At the PBE level, KLi₂BN₂ [#139] shows a cell volume V (Z = 2) of 143.1 Å³.

At the r2SCAN+rVV10 level, Ga₂TeSe₂ [#9] shows a cell volume V of 529.8 Å³ and a number of atoms in the cell of 20.

According to GFN1-xTB (tight binding), zinc-blende gallium(III) arsenide [#216] has a cell volume V of 192.6 Å³, a number of formula units Z of 4 and a volume per atom of 24.08 Å³.

At the PBE level, MnFeVTe₃ [#160] shows a cell volume V (hexagonal axes) of 402.5 Å³ and a number of formula units Z of 3.